r2SCAN+rVV10 predicts that LaRh₂ (100) [Fd-3m] on Zr₂Si (101) [I4/mcm] has a W_sep of 4.08 J m⁻², a shortest interatomic distance across the interface of 2.38 Å and a work function difference (LaRh₂ minus Zr₂Si) of 0.626 eV.
r2SCAN+rVV10 predicts that Ni₃Sn₄ (20-1) [C2/m] on MoTe₂ (001) [P2₁/m] has a W_sep of 0.75 J m⁻², a shortest interatomic distance across the interface of 2.54 Å and a work function difference (Ni₃Sn₄ minus MoTe₂) of -0.31 eV.
r2SCAN+rVV10 predicts that Sb₂Se₃ (101) [Pnma] on Ba₂ZrO₄ (001) [I4/mmm] has a W_sep of 0.30 J m⁻², a shortest interatomic distance across the interface of 2.94 Å and an interfacial dipole energy of 1.10 eV.
r2SCAN+rVV10 predicts that AlInN₂ (100) [Pmc2₁] [wurtzite (11-20)] on PbI₂ (0001) [P6₃mc] [4H polytype] has a W_sep of 0.37 J m⁻², a shortest interatomic distance across the interface of 2.36 Å and an interfacial dipole energy of 0.35 eV.
r2SCAN+rVV10 predicts that AgGaS₂ (101) [I-42d] on PbZrO₃ (001) [Pbam] has a W_sep of 1.14 J m⁻², a shortest interatomic distance across the interface of 1.87 Å and an interfacial dipole energy of 1.90 eV.
r2SCAN+rVV10 gives Cu (111) [Fm-3m] on BAs (111)B [F-43m] (remark: this method failed a lab check: work of separation) a W_sep of 2.04 J m⁻².
r2SCAN+rVV10 gives K₂SnCl₆ (110) [Fm-3m] on B (11-20) [R-3m] a W_sep of 1.15 J m⁻², a shortest interatomic distance across the interface of 1.83 Å and an interfacial dipole energy of 0.26 eV.
r2SCAN+rVV10 gives HfN (100) [Fm-3m] on Ni₂Si (100) [Pnma] a W_sep of 3.58 J m⁻², a shortest interatomic distance across the interface of 1.90 Å and a work function difference (HfN minus Ni₂Si) of -2.42 eV.
r2SCAN+rVV10 gives Ba₂Nb₅O₉ (001) [P4/mmm] on CuPN₂ (101) [I-42d] (remark: this method failed a lab check: work of separation) a W_sep of 2.13 J m⁻².
r2SCAN+rVV10 predicts that SrSnO₃ (010) [Pnma] on HfO₂ (001) [P4₂/nmc] has a W_sep of 1.65 J m⁻², a shortest interatomic distance across the interface of 1.97 Å and an interfacial dipole energy of -0.76 eV.
r2SCAN+rVV10 predicts that YPt₃ (110) [Pm-3m] on InGaP₂ (100) [P-4m2] [zincblende (110)] (remark: this method failed a lab check: work of separation) has a W_sep of 3.26 J m⁻².
r2SCAN+rVV10 predicts that HfO₂ (111) [Fm-3m] on AgGaTe₂ (101) [I-42d] has a W_sep of 0.42 J m⁻², a shortest interatomic distance across the interface of 1.91 Å and an interfacial dipole energy of -0.33 eV.